Simulation summary

Formula	Space group	Method	Result
rhombohedral GaO₃H₃	R-3, rhombohedral	r2SCAN	mean Bader charge on gallium atoms 2.05 e; mean Bader charge on oxygen atoms -1.30 e; mean Bader charge on hydrogen atoms 0.62 e
monoclinic Np₃KO₉	Pm, monoclinic	HSE06	calculated band-gap energy 1.93 eV